At the HSE06+SOC level, free holes in As4 Cd2 Ge1 Sn1 in I-4 shows a S at carrier concentration 1e+18 cm⁻³ and T = 300 K of 364 uV/K, a S at carrier concentration 1e+19 cm⁻³ and T = 300 K of 201 uV/K, a S at carrier concentration 1e+20 cm⁻³ and T = 300 K of 92 uV/K and a S at carrier concentration 1e+21 cm⁻³ and T = 300 K of 38 uV/K.